According to r2SCAN+U, BaWF6 (space group C2/m) has a hole effective mass at 3° from the c axis of 7.5 m0, an effective mass of holes in the b direction of 13 m0 and an effective hole mass along a direction tilted 3° from the normal to the b–c plane of 19 m0. According to r2SCAN+rVV10, ClF4NO (space group I4cm, No. 108) has a m* of holes parallel to the (001) plane of 7.5 m0 and a hole effective mass along the c axis of 22 m0. At the r2SCAN+rVV10 level, C22H17P (space group P21, No. 4) shows a m_h* (12° from c*) of 5.7 m0, an effective mass of holes at 12° to the a-axis of 26 m0 and an effective mass of holes in the b direction of 27 m0. At the r2SCAN+rVV10 level, C7H10N2O2 (space group P-1, No. 2) shows an effective mass of holes at 14° to the a-axis of 3.8 m0, a m_h* (7° from c*) of 17 m0 and a hole effective mass at 12° from the b axis of 21 m0. At the r2SCAN+rVV10 level, CuKTe (space group P-6m2, No. 187) shows a m* of holes parallel to the (001) plane of 0.28 m0 and a hole effective mass along the c axis of 5.8 m0. At the r2SCAN+rVV10 level, LiTbTe2 (space group P-3m1) shows a m* of holes parallel to the (001) plane of 0.31 m0 and a hole effective mass along the c axis of 2.0 m0. According to r2SCAN meta-GGA, Ho2S3 (space group P21/m) has an effective mass of holes at an angle of 13° to [10−1] of 0.85 m0, an effective mass of holes in the b direction of 1.1 m0 and an effective mass of holes at an angle of 17° to [101] of 2.3 m0. At the r2SCAN meta-GGA level, La5Y11O24 (space group P1) shows a hole effective mass at 18° from the c axis of 3.4 m0, an effective mass of holes at 15° to the a-axis of 5.8 m0 and a hole effective mass at 15° from the normal to the ac plane of 11 m0. According to r2SCAN+rVV10, Cd2MgTe3 (space group Cc, No. 9) has an effective mass of holes at an angle of 3° to [101] of 0.66 m0, an effective mass of holes at an angle of 3° to [10−1] of 0.70 m0 and an effective mass of holes in the b direction of 0.75 m0. According to r2SCAN+U, AgCl6MoNa (space group P-31c, No. 163) has a m* of holes parallel to the (001) plane of 3.2 m0 and a hole effective mass along the c axis of 1.5 m0. According to r2SCAN meta-GGA, LiNa3Pu3S8 (space group R-3m, No. 166) has a m* of holes parallel to the (001) plane of 2.0 m0 and a hole effective mass along the c axis of 19 m0. At the r2SCAN+rVV10 level, BrCsIK (space group R3m, No. 160) shows a m* of holes parallel to the (001) plane of 2.6 m0 and a hole effective mass along the c axis of 19 m0.